DFT results

When a (001)-oriented surface of CaSiO₃-walstromite (terminated by 2 O, with O beneath) is calculated with r2SCAN, the outer atoms move out from slab middle (O) is -0.07 Å.
When a (110)-oriented surface of ordered NbW₀.₂₅Mo₀.₇₅ (space group P4/mmm) (Nb₄WMo₃-terminated, with Nb₄WMo₃ beneath) is calculated with r2SCAN, the outer atoms move out from slab middle (Nb) is -0.04 Å, the outer atoms move out from slab middle (W) is -0.10 Å and the outer atoms move out from slab middle (Mo) is -0.06 Å.
When a (133)-oriented surface of BaCu₂P₄ (space group Fddd) (CuP₂-terminated, with P beneath) is calculated with r2SCAN, the outer atoms move out from slab middle (Cu) is -0.52 Å and the outer atoms move out from slab middle (P) is 0.07 Å.
When a (110)-oriented surface of B1 CeN (terminated by a half layer of CeN, with CeN beneath) is calculated with r2SCAN, the outer atoms move out from slab middle (Ce) is -0.14 Å and the outer atoms move out from slab middle (N) is -0.38 Å.
We ran r2SCAN on the (010) surface of Eu2Rh5B4 (space group Fmmm) (ending in half a plane of Eu2Rh over 2 B) and found that its outer atoms move out from slab middle (Eu) is -0.04 Å and its outer atoms move out from slab middle (Rh) is -0.10 Å.
We ran r2SCAN+U+rVV10 on a (011)-oriented surface of NiSb₂F₁₂ (space group P1̄) (F-terminated, with F and F beneath) and found that its outer atoms move out from slab middle (F) is 1.34 Å.
When a (100)-oriented surface of LaZn₂AlGe (space group P4/nmm) (LaZn₂AlGe-terminated, with LaZn₂AlGe beneath) is calculated with r2SCAN, the outer atoms move out from slab middle (La) is -0.10 Å, the outer atoms move out from slab middle (Zn) is 0.09 Å, the outer atoms move out from slab middle (Al) is 0.01 Å and the outer atoms move out from slab middle (Ge) is 0.03 Å.
We ran r2SCAN+rVV10 on the (001) surface of Bi3AsSe3 (space group P21/m) (ending in BiSe over Se) and found that its outer atoms move out from slab middle (Bi) is -0.06 Å and its outer atoms move out from slab middle (Se) is -0.02 Å.
We ran r2SCAN on a (010)-oriented surface of columbite-type MgV₂O₆ (space group Pbcn) (terminated by 2 O, with 2 O, 2 O and MgV₂ beneath) and found that its outer atoms move out from slab middle (O) is 0.69 Å.